First-principles data

| crystal | symmetry | system | method | result |
|---|---|---|---|---|
| hexagonal La₂O₃ | - | Ir dopant on a La site (Ir_La) | r2SCAN with HSE06 band edges | unpaired electrons (charge -2) 0.00 |
| cubic CoPaGe | #216 | temperature: 900, bands: hse06, carriers: holes, doping: 19 | AMSET without the carriers' screening of phonons (r2SCAN's bands fitted to HSE06's, with spin-orbit coupling) | mobility of holes at 900 K by AMSET 32 cm²/(V s); mobility of holes at 900 K by AMSET along the second-best axis 32 cm²/(V s); share of polar phonons in the pure crystal's scattering of holes at 900 K 97 %; rate at which polar phonons scatter holes in the pure crystal at 900 K 94.4 per ps; mobility with 10¹⁹ holes per cm³ at 900 K by AMSET 32 cm²/(V s); conductivity with 10¹⁹ holes per cm³ at 900 K by AMSET 185 S/cm |